Simulation summary

r2SCAN predicts that the samarium manganese germanide SmMn2Ge2 in I4/mmm (remark: doubtful) has a volume per atom of 20 Å³ per atom.
r2SCAN gives In8GaBi2 intermetallic in Immm a volume per atom of 28 Å³ per atom.